First-principles data

At the r²SCAN level, Sr2Pt4GeSi3 in P-4m2 shows a nearest-neighbour Pt–Si distance of 2.47 Å, a nearest-neighbour Pt–Ge distance of 2.51 Å and a nearest-neighbour Sr–Ge distance of 3.26 Å.

At the HSE level, CrPa2O7 in #166 shows a calculated bandgap Eg for a single spin orientation of 4.50 eV.